DFT results

compound & space group & method & result \\
\hline
triclinic C2H7O2N3 & P-1 & r2SCAN+rVV10 & energy above the hull (EAH) 371 meV/atom; E_coh 3.95 eV atom⁻¹; density 1.65 g cm⁻³ \\
trigonal RbLi2AcSb2 & P-3m1 & r2SCAN+rVV10 & energy above the hull (EAH) 0.0 meV/atom; E_coh 3.22 eV atom⁻¹; density 4.98 g cm⁻³; DFT+SOC formation energy -0.970 eV atom⁻¹ \\